First-principles data

Calculations on orthorhombic Sc3BO6 in Pnma with G0W0 from r²SCAN, before the exciton yield a computed Eg (G0W0, no excitonic correction) of 7.04 eV.
With G0W0 from r²SCAN, before the exciton, we obtain for SnGe4O9 in C2 a computed Eg (G0W0, no excitonic correction) of 5.72 eV.
Calculations on rhombohedral SnP2S6 in R3 with G0W0 from r²SCAN, before the exciton yield a computed Eg (G0W0, no excitonic correction) of 2.48 eV.